Simulation summary

compound; symmetry; case; functional; remark; cleaving energy [J m-2]
TiPtSe2Te2; P3m1; sheet, 1 layer; PBE+D3(BJ); -; 0.62
skippenite (Bi2Se2Te); R-3m; sheet, 1 layer; rev-vdW-DF2; -; 0.40
gamma-GaSe; R3m; sheet, 2 layers; r2SCAN+D3(BJ); -; 0.27
NbW2S4Se2; Cm; 2D sheet, thickness of 2 layers; optB88-vdW; doubtful: it includes the strain energy of another functional's geometry; 0.43
In4Se3S; C2/m; 2D sheet, thickness of 2 layers; PBE+D3(BJ); -; 0.30
ReMoS3Se; Pmn2_1; 2D sheet, 1-layer; PBE+D3(BJ); -; 0.60
YCI; C2/m; 2D sheet, 1-layer; PBE+D3(BJ); -; 0.28
Sb4Se3Te3; Pm; 2D sheet, 1-layer; PBE+D3(BJ); -; 0.56
ReSTe; R3m; 2D sheet, 1-layer; r2SCAN+rVV10+SOC; -; 0.44
InBi2SbS6; Cm; 2D sheet, 1-layer; PBE+D3; -; 0.37
niobium oxydiiodide (NbOI2); C2; 2D sheet, thickness of 2 layers; r2SCAN+rVV10; -; 0.26
MoWTe4; Pmma; 2D sheet, 1-layer; vdW-DF; -; 0.28